Calculated properties

Th$_{2}$Ru$_{3}$Os$_{3}$B$_{2}$ (R$\bar{3}$m); r2SCAN; conventional cell volume (hexagonal axes) 461.7 Å³; number of atoms in the cell 30
hexagonal La2O2S (P-3m1); PBEsol; cell volume 96.32 Å³; number of atoms in the cell 5; volume per atom 19.26 Å³